With DFT (r2SCAN), we obtain for the intermetallic Er2Pd2In (100) surface (space group No. 127) (outermost layer In, subsurface Pd and, on the other side, outermost layer Pd, subsurface Er) a surface energy averaged over both terminations of 1.37 J m-2 and a mean direction-averaged surface stress (tensile positive) of 0.7 N/m.
Calculations on the intermetallic YMgCu4 (111) surface (space group No. 216) (outermost layer 3 Cu, subsurface Mg and, on the other side, outermost layer Y, subsurface Cu) with DFT (r2SCAN) yield a surface energy averaged over both terminations of 1.46 J m-2 and a mean direction-averaged surface stress (tensile positive) of 1.0 N/m.
With DFT (r2SCAN), we obtain for a (110)-oriented surface of Co8Ge (cobalt germanide) (space group No. 139) (outermost layer Co2Ge, subsurface 3 Co and, on the other side, outermost layer 3 Co, subsurface 3 Co) a surface energy averaged over both terminations of 1.96 J m-2 and a mean direction-averaged surface stress (tensile positive) of 2.4 N/m.
Calculations on a (001)-oriented surface of Ca3PtSi3 (calcium platinum silicide) (space group No. 12) (outermost layer Ca, subsurface Pt and, on the other side, outermost layer CaSi, subsurface CaSi, CaSi and CaSi) with DFT (r2SCAN) yield a surface energy averaged over both terminations of 0.85 J m-2 and a mean direction-averaged surface stress (tensile positive) of 1.0 N/m.
Calculations on a (10-11)-oriented surface of LaTaGe3 (lanthanum tantalum germanide) (space group No. 194) (outermost layer Ge, subsurface La and, on the other side, outermost layer 2 Ge, subsurface Ta) with DFT (r2SCAN) yield a surface energy averaged over both terminations of 1.25 J m-2 and a mean direction-averaged surface stress (tensile positive) of 1.2 N/m.